Simulation summary

When Ba₃AgSi₂O₈ [C2/m] is calculated with r²SCAN, the magnetic moment is 0.00 μB per atom. When SrNi₂(PO₄)₂·2H₂O [C2/m] is calculated with r²SCAN+U, the magnetic moment is 0.00 μB per atom. When ordered Ga₀.₅Al₀.₅SiAs [Pmn2₁] is calculated with r²SCAN+rVV10, the magnetic moment is 0.00 μB per atom. When KIn2WF8 [C2/m] is calculated with r²SCAN+U, the magnetic moment is 0.00 μB per atom.